Calculated properties

* half-Heusler MgAuSn: r²SCAN+rVV10 magnetic moment 0.00 μB per formula unit
* niobium manganese iron germanide Nb4MnFeGe [#10]: r2SCAN magnetic moment 0.00 μB per formula unit
* KNaSmTaO5 [#129]: PBEsol (remark: other calculations of this phase find no net moment) magnetic moment 5.00 μB per formula unit
* Nb-Ni-Ir compound NbNiIr [#44]: r2SCAN magnetic moment 0.00 μB per formula unit
* La2FeCo2 [Immm]: r2SCAN magnetic moment 0.00 μB per formula unit
* La-Mn-Al compound LaMnAl11 [#12]: r2SCAN magnetic moment 0.00 μB per formula unit
* copper fluoride CuF2 [#12]: r²SCAN+U magnetic moment 0.00 μB per formula unit
* NaGeSbO5 [#15]: r2SCAN magnetic moment 0.00 μB per formula unit
* zinc indium sulfide ZnIn2S4 [#186]: r²SCAN+rVV10 magnetic moment 0.00 μB per formula unit
* Ho5CoBi2 [Pnma]: r²SCAN+rVV10 (remark: 4f moments left out) magnetic moment 0.25 μB per formula unit
* sodium titanium iodide Na6TiI8 [#166]: r²SCAN+U+rVV10 magnetic moment 2.00 μB per formula unit
* LaTiClF6 [P21/m]: r2SCAN magnetic moment 0.00 μB per formula unit